Li₃B₄C₄ [P2/m, no. 10] / r²SCAN with the coupling to phonons / electronic specific heat coefficient γ calculated with r2SCAN 9.87 mJ/(mol K²)
Ba3ZnTa2O9 [P-3m1] / r2SCAN / average on-site force constant of Ba 113 N/m / average on-site force constant of Zn 106 N/m / average on-site force constant of Ta 503 N/m / average on-site force constant of O 182 N/m
MoTlOCl₄ [C2, no. 5], +0.75% biaxial strain in the (100) plane / rVV10 / maximum spin magnetic moment on a single atom 0.456 μB / energy difference ΔE with respect to the unstrained lattice 0.356 meV atom⁻¹ / mean biaxial stress (tension positive) 0.315 GPa
(021)-oriented C₁₀H₁₄CdN₄O₄ surface [P1̄, no. 2], top layer N, then H, from the bulk band edges / HSE06 / surface electron affinity 1.3 eV
Rh₉PdPt₂ [P4/mmm, no. 123] / r2SCAN / magnetic moment per atom 0.2 μB/atom
MgCrSb [P4/nmm, no. 129] / r²SCAN+rVV10 / maximum local moment m_max 3.59 μB / saturation magnetisation μ_0M_s 0.00 T / modulus of the electron spin polarization P(E_F) 0.00 % / energy gain of the FM state over the most stable alternative spin configuration -330 meV per magnetic atom
Tm₄(Te₄O₁₀)(SO₄)₄ [P1̄, no. 2] / r2SCAN (remark: 4f levels left out) / E_above_hull 0.0 meV atom⁻¹ / theoretical density 5.16 g cm⁻³ / E_form (SOC) -2.120 eV atom⁻¹
Nb₂Se₉ [P1̄, no. 2] / a fit to the RPA's screening (on r²SCAN's bands) / inverse screening length 1.22 Å⁻¹
(100)-oriented AcPb₃ surface [Pm3̄m, no. 221] / r2SCAN / specific surface energy 0.6 J/m²
HfTiZr4Si4 [P4/m], -1% biaxial strain in the (001) plane / PBEsol / mean atomic volume 17 A^3/atom
C₆H₁₂CaO₁₂Zn [C2/c, no. 15] / r²SCAN+rVV10 / stiffness matrix element C11 37.3 GPa / stiffness matrix element C12 32.9 GPa / stiffness matrix element C13 14.8 GPa / stiffness matrix element C22 90.6 GPa / stiffness matrix element C23 19.6 GPa / stiffness matrix element C33 73.5 GPa
MgMoIr₂ [P4/mmm, no. 123] / PET-OMat-S (machine-learned potential) / lowest Γ-point phonon frequency excluding acoustic modes (imaginary reported as negative) 105.2 1/cm
Sr₂GeTe₂S₂ [P2₁/m, no. 11] / r²SCAN+rVV10 / magnetic moment per atom 0.0 μB/atom
Li₂H [Pbcn, no. 60] / r²SCAN+rVV10 / mean atomic volume 12 A^3/atom
Ba₃Mg₂Cu₂P₄ [P3̄m1, no. 164], at 600 K / r2SCAN / frequency below which phonons contribute 50% of κ_L 64 1/cm / frequency below which phonons contribute 90% of κ_L 206 1/cm
NbMoN₂ [Pmc2₁, no. 26] / r2SCAN / cell length a 2.854 Å / lattice constant b 5.819 Å / cell length c 5.035 Å / theoretical density 8.612 g cm⁻³ / mean distance to the closest neighbouring atom 2.195 Å